DFT results

Calculations on Lu3InN4 (I4/mmm) with PBEsol yield a unit cell volume (16 atoms) of 207.9 Å³. Calculations on Cr3O4 (I41/amd) with r2SCANh yield a unit cell volume of 287.8 Å³, a number of formula units Z of 4 and a volume per atom of 10.28 Å³. With r2SCAN, we obtain for Ge1 Hf1 O4 (#65) a unit cell volume of 131.4 Å³ and a number of atoms in the cell of 12. Calculations on Al1 In1 N5 Sc3 (#107) with SCAN yield a unit cell volume of 222.9 Å³, a number of formula units Z of 2 and a volume per atom of 11.14 Å³. Calculations on Sn (#189) with r2SCAN yield a unit cell volume (9 atoms) of 243.4 Å³. Calculations on B6 Mg4 O5 Sc4 (#166) with PBE yield a unit cell volume (hexagonal axes) of 574.0 Å³ and a number of formula units Z of 3. With r2SCAN0, we obtain for L12 PdAu$_3$ (#221) a unit cell volume (Z = 1) of 66.92 Å³. With SevenNet-l3i5 (machine-learned potential), we obtain for Ga1 N2 Sb1 (#115) a unit cell volume of 58.95 Å³ and a number of formula units Z of 1.